Calculated properties

Within r²SCAN+rVV10, glassy Si0.57H0.43 (ρ = 1.769 g/cm³) (remark: a learned potential made the glass) is found to have a Young's modulus of 46.652 GPa, a mean coordination of 3.988, a mean bond length of 2.343 Å, a formation energy of 0.156 eV/atom and a pressure of 0.817 GPa. amorphous B76N24 at 2.393 g/cm³ was studied in r²SCAN+rVV10 (remark: a learned potential made the glass), where its Young's modulus equals 315.265 GPa, its mean coordination equals 4.505, its mean bond length equals 1.684 Å, its formation energy equals -0.249 eV/atom and its pressure equals -4.357 GPa.